Calculated properties

At the DFT (r2SCAN) level, Pt2Zn in P2/m shows a bulk resistivity times mean free path along the axis where the product is largest of 12.3 ×10⁻¹⁶ Ω m².

At the DFT (r2SCAN) level, Zr3Cu4Ge6 in I4/mmm shows a bulk resistivity times mean free path along the axis where the product is largest of 48.1 ×10⁻¹⁶ Ω m².

According to DFT (r2SCAN), Pu₂Ni₂Sn in P4/mbm has a bulk resistivity times mean free path along the axis where the product is largest of 35.5 ×10⁻¹⁶ Ω m².

According to DFT (r2SCAN), Mn₃SiN in Cmcm has a bulk resistivity times mean free path along the axis where the product is largest of 27.9 ×10⁻¹⁶ Ω m².

At the DFT (r2SCAN) level, CaPd₄GaSn₂ in R3̄m shows a bulk resistivity times mean free path along the axis where the product is largest of 18.7 ×10⁻¹⁶ Ω m².

According to DFT (r2SCAN), Sr2Pd2Ge3 in Cmcm has a bulk resistivity times mean free path along the axis where the product is largest of 58.8 ×10⁻¹⁶ Ω m².

At the DFT (r2SCAN) level, Pd₈Si₂Se in C2/m shows a bulk resistivity times mean free path along the axis where the product is largest of 24.6 ×10⁻¹⁶ Ω m².

According to DFT (r2SCAN), Y₄Ni₆Al₂₃ in C2/m has a bulk resistivity times mean free path along the axis where the product is largest of 43.8 ×10⁻¹⁶ Ω m².

At the DFT (r2SCAN) level, In₆AsO₁₂ in R3̄ shows a bulk resistivity times mean free path along the axis where the product is largest of 114 ×10⁻¹⁶ Ω m² and a current spin polarization of -99 %.

At the r2SCAN+rVV10 level, SrTi₃Bi₄ in Fmmm shows a bulk resistivity times mean free path along the axis where the product is largest of 653 ×10⁻¹⁶ Ω m².

According to DFT (r2SCAN), Ba₈SrAu₄ in C2/m has a bulk resistivity times mean free path along the axis where the product is largest of 55.2 ×10⁻¹⁶ Ω m² and a current spin polarization of -6 %.

According to DFT (r2SCAN), Sc₄Cu₂In₅ in P2/m has a bulk resistivity times mean free path along the axis where the product is largest of 31.7 ×10⁻¹⁶ Ω m².

At the DFT (r2SCAN) level, Ba₂SrNbO₆ in P2₁/c shows a bulk resistivity times mean free path along the axis where the product is largest of 163 ×10⁻¹⁶ Ω m² and a current spin polarization of -100 %.

According to r2SCAN+rVV10, Nb₂WSe₂S₄ in Cm has a bulk resistivity times mean free path along the axis where the product is largest of 828 ×10⁻¹⁶ Ω m² and a current spin polarization of -2 %.

At the DFT (r2SCAN) level, TaCuAu₄ in P4/mmm shows a bulk resistivity times mean free path along the axis where the product is largest of 17.2 ×10⁻¹⁶ Ω m².

At the DFT (r2SCAN) level, Ni₄PdSe₈ in C2/m shows a bulk resistivity times mean free path along the axis where the product is largest of 25.6 ×10⁻¹⁶ Ω m².